Computed values

| crystal | space group | case | theory | remark | result |
|---|---|---|---|---|---|
| CoₓCr₁₋ₓSi (x = 0.25) | P2₁3 | statistically disordered mixed crystal | r²SCAN | - | average magnitude of the local Cr spin moment (atomic spheres) 1.28 Bohr magnetons; average magnitude of the local Co spin moment (atomic spheres) 0.37 Bohr magnetons |
| InGdO₃ | Ia-3 | statistically disordered mixed crystal | r²SCAN | - | average magnitude of the local Gd spin moment (atomic spheres) 6.84 Bohr magnetons |
| Sr₃VRuO₇ | I4/mmm | statistically disordered mixed crystal | r2SCAN+U | - | average magnitude of the local Ru spin moment (atomic spheres) 0.98 Bohr magnetons; average magnitude of the local V spin moment (atomic spheres) 0.82 Bohr magnetons; average magnitude of the local O spin moment (atomic spheres) 0.06 Bohr magnetons |
| CoₓIr₁₋ₓAl (x = 0.5) | Pm-3m | statistically disordered mixed crystal | r²SCAN | - | average magnitude of the local Co spin moment (atomic spheres) 0.78 Bohr magnetons |
| (BaₓCa₁₋ₓ)₂CuO₃ (x = 0.75) | Immm | statistically disordered mixed crystal | r²SCAN | - | average magnitude of the local Cu spin moment (atomic spheres) 0.42 Bohr magnetons |
| GeₓV₁₋ₓS (x = 0.75) | Pnma | statistically disordered mixed crystal | r2SCAN+rVV10 | The cell didn't keep the structure that is given, since its atoms moved up to 1.7 Å from their sites and it was strained by 5%, so its values are those of a distorted form | average magnitude of the local V spin moment (atomic spheres) 2.09 Bohr magnetons |
| Y₂Mo₁.₇₅Ti₀.₂₅O₇ | I4₁/a | statistically disordered mixed crystal | r2SCAN+U | - | average magnitude of the local Mo spin moment (atomic spheres) 1.14 Bohr magnetons |
| SnₓMn₁₋ₓS (x = 0.875) | Pnma | statistically disordered mixed crystal | r2SCAN+rVV10 | The cell didn't keep the structure that is given, since its atoms moved up to 1.0 Å from their sites and its layers have bonded to each other (one Mn-S contact between them has closed from 3.42 to 2.52 Å), so its values are those of a distorted form | average magnitude of the local Mn spin moment (atomic spheres) 4.20 Bohr magnetons |
| NiₓCa₁₋ₓNb₂O₆ (x = 0.667) | Pbcn | statistically disordered mixed crystal | r2SCAN+U | - | average magnitude of the local Ni spin moment (atomic spheres) 1.71 Bohr magnetons |
| Ni₂Si₀.₆₂₅Ge₀.₃₇₅O₄ | Fd-3m | statistically disordered mixed crystal | r2SCAN+U | - | average magnitude of the local Ni spin moment (atomic spheres) 1.70 Bohr magnetons; average magnitude of the local O spin moment (atomic spheres) 0.07 Bohr magnetons |